First-principles data

Nd3NaGeS7 (No. 173) by r2SCAN (remark: signs depend on the cell's orientation) -> piezoelectric strain coefficient d14 -2.3 pC/N, piezoelectric strain coefficient d15 -4.9 pC/N, piezoelectric strain coefficient d31 -10.4 pC/N, piezoelectric strain coefficient d33 23.0 pC/N
CuB2O4 (No. 122) by r²SCAN and HSE06 (remark: signs depend on the cell's orientation) -> piezoelectric strain coefficient d14 1.4 pC/N, piezoelectric strain coefficient d36 1.4 pC/N
BeZnS2 (No. 33) by r2SCAN (remark: signs depend on the cell's orientation) -> piezoelectric strain coefficient d15 1.1 pC/N, piezoelectric strain coefficient d24 0.8 pC/N, piezoelectric strain coefficient d31 0.3 pC/N, piezoelectric strain coefficient d32 0.3 pC/N, piezoelectric strain coefficient d33 -0.1 pC/N
CaPdSeO6 (P312) by r2SCAN (remark: signs depend on the cell's orientation) -> piezoelectric strain coefficient d14 0.6 pC/N, piezoelectric strain coefficient d22 -1.7 pC/N
Al2ZnTeSe3 (No. 1) by r²SCAN+rVV10 and r²SCAN (remark: signs depend on the cell's orientation) -> piezoelectric strain coefficient d11 -0.3 pC/N, piezoelectric strain coefficient d12 -0.2 pC/N, piezoelectric strain coefficient d13 0.0 pC/N, piezoelectric strain coefficient d14 2.2 pC/N, piezoelectric strain coefficient d15 0.7 pC/N, piezoelectric strain coefficient d16 0.0 pC/N
Ba2Ca2BiAsO (I4mm) by r²SCAN+rVV10 and r²SCAN (remark: signs depend on the cell's orientation) -> piezoelectric strain coefficient d15 1.1 pC/N, piezoelectric strain coefficient d31 -3.2 pC/N, piezoelectric strain coefficient d33 7.6 pC/N
Al5C3N (No. 186) by r2SCAN (remark: signs depend on the cell's orientation) -> piezoelectric strain coefficient d15 0.1 pC/N, piezoelectric strain coefficient d31 0.3 pC/N, piezoelectric strain coefficient d33 -1.3 pC/N
Cu2CdGeTe2S2 (C2) by r2SCAN (remark: signs depend on the cell's orientation) -> piezoelectric strain coefficient d14 1.0 pC/N, piezoelectric strain coefficient d16 1.1 pC/N, piezoelectric strain coefficient d21 0.7 pC/N, piezoelectric strain coefficient d22 1.6 pC/N, piezoelectric strain coefficient d23 -2.0 pC/N, piezoelectric strain coefficient d25 2.1 pC/N
lithium niobate-type ZnGeO3 by r2SCAN (remark: signs depend on the cell's orientation) -> piezoelectric strain coefficient d15 1.1 pC/N, piezoelectric strain coefficient d22 0.6 pC/N, piezoelectric strain coefficient d31 -0.7 pC/N, piezoelectric strain coefficient d33 6.4 pC/N